Within r2SCAN+U, 3R-AgNiO2 in R-3m is found to have an energy above hull of 0.0 meV/atom and a density of 7.18 g/cm³.

Be2 Ca1 P2 in P-3m1 was studied in r2SCAN, where its energy above hull equals 0.0 meV/atom, its cohesive energy equals 4.15 eV/atom and its density equals 2.49 g/cm³.

Ba3 Fe2 O21 Ta6 in C2/c was studied in r2SCAN+U, where its energy above hull equals 17 meV/atom, its density equals 7.47 g/cm³ and its formation energy with spin-orbit coupling equals -3.100 eV/atom.

Within r2SCAN+U, Ca1 Cu1 Ga1 La1 O5 in Cm is found to have an energy above hull of 40 meV/atom and a density of 5.54 g/cm³.